Simulation summary

r2SCAN gives MnLuSi [No. 62] a net magnetization of 0.00 μB/atom.

r2SCAN gives BaSr3Zn4Sn19 [R3m] a compression modulus of 43 GPa.